We ran PBEsol on Ba₃O₉Sn₂Zr in P4/mmm and found that its volume of the unit cell is 215.0 Å³ and its number of atoms in the cell is 15.
When ClErH in R3̄m is calculated with r2SCAN+rVV10, the volume of the unit cell (hexagonal axes, 18 atoms) is 315.5 Å³ and the volume per atom is 17.53 Å³.
We ran PBE on orthorhombic ruthenium ditelluride and found that its volume of the unit cell is 144.5 Å³, its number of atoms in the cell is 6 and its volume per atom is 24.08 Å³.
We ran PBEsol on Ba₂CaNb₂O₉Sr in P3̄m1 and found that its volume of the unit cell is 226.5 Å³ and its number of formula units Z is 1.
We ran PW91 on ZrSiO4 in I-4m2 and found that its volume of the unit cell (12 atoms) is 286.7 Å³.
We ran r²SCAN on CaCoFe₂O₆ in C2 and found that its volume of the unit cell is 240.4 Å³ and its number of atoms in the cell is 20.
We ran HSE06 on antifluorite dilithium oxide and found that its volume of the unit cell (12 atoms) is 95.40 Å³.
We ran r²SCAN on Al₂NbZn in I4/mmm and found that its volume of the unit cell is 126.2 Å³, its number of formula units Z is 2 and its volume per atom is 15.78 Å³.
We ran r²SCAN on Cu₂FO₂Rh in P6₃/mmc and found that its volume of the unit cell is 132.6 Å³ and its number of formula units Z is 2.
We ran r²SCAN on CuZn2Ga in Fm-3m and found that its volume of the unit cell (Z = 4) is 225.1 Å³.
We ran LDA on B2 CaPd and found that its volume of the unit cell is 39.49 Å³, its number of atoms in the cell is 2 and its volume per atom is 19.74 Å³.
When WMoSe2S2 in P1 is calculated with rVV10, the volume of the unit cell is 239.5 Å³, the number of formula units Z is 2 and the volume per atom is 19.96 Å³.
We ran HSEsol on Cd₇HgI₄₀Rb₂₄ in I4̄m2 and found that its volume of the unit cell (144 atoms) is 6264 Å³.
When Hf₃MoRu₂ in P4/mmm is calculated with rMS-RPBEl, the volume of the unit cell is 102.8 Å³, the number of formula units Z is 1 and the volume per atom is 17.13 Å³.
We ran PBEsol on Y2Zn17 in R-3m and found that its volume of the unit cell (hexagonal axes, 57 atoms) is 861.3 Å³.
When Br₆GaSc in Fm3̄m is calculated with PBEsol, the volume of the unit cell (32 atoms) is 1088 Å³.
We ran PBEsol on CaCu₃Ge₃O₁₂Si in R3̄ and found that its volume of the unit cell (hexagonal axes) is 550.8 Å³ and its number of formula units Z is 3.
When CoNi₂Pt in I4̄m2 is calculated with MACE-MPA-0 (machine-learned potential), the volume of the unit cell is 98.12 Å³ and the number of formula units Z is 2.
When AlGaLi₂S₅Zn in C2 is calculated with HSEsol, the volume of the unit cell is 775.6 Å³, the number of atoms in the cell is 40 and the volume per atom is 19.39 Å³.
When HfS₆SnZr in R3 is calculated with rVV10, the volume of the unit cell (hexagonal axes, Z = 3) is 631.2 Å³ and the volume per atom is 23.38 Å³.
We ran HSE06 on Nb₂Ta in P4/mmm and found that its volume of the unit cell (Z = 2) is 107.6 Å³ and its volume per atom is 17.94 Å³.
We ran r²SCAN on PbYF5 in C2/c and found that its volume of the unit cell (Z = 4) is 392.0 Å³.
We ran r2SCAN+rVV10 on K₂PaSe₆Y₂ in C2/m and found that its volume of the unit cell (Z = 2) is 689.3 Å³.
We ran r²SCAN on Ca₃HfO₉Si₂ in P2₁/c and found that its volume of the unit cell is 777.6 Å³ and its number of atoms in the cell is 60.
When SeSn₂Te in Pmn2₁ is calculated with rev-vdW-DF2, the volume of the unit cell is 239.5 Å³ and the number of atoms in the cell is 8.
We ran PET-MAD-S 1.6 (machine-learned potential) on InN₅Sc₄ in C2/m and found that its volume of the unit cell (20 atoms) is 231.2 Å³.
When S₂SeZn₃ in P3m1 is calculated with PET-OMat-S (machine-learned potential), the volume of the unit cell (12 atoms) is 255.9 Å³.
When wurtzite zinc(II) sulfide is calculated with r²SCAN, the volume of the unit cell is 78.41 Å³, the number of atoms in the cell is 4 and the volume per atom is 19.60 Å³.
When chalcopyrite CuS₂Tl is calculated with r2SCAN+rVV10, the volume of the unit cell (16 atoms) is 351.0 Å³.
We ran r2SCAN+rVV10 on F₇LaNb in P2₁/c and found that its volume of the unit cell (Z = 4) is 475.6 Å³.
When NbMo2S4 in C2/m is calculated with PBEsol, the volume of the unit cell is 225.3 Å³ and the number of atoms in the cell is 14.
When C₂Ga₂Ta₅Ti in Amm2 is calculated with PBEsol, the volume of the unit cell (Z = 2) is 285.3 Å³.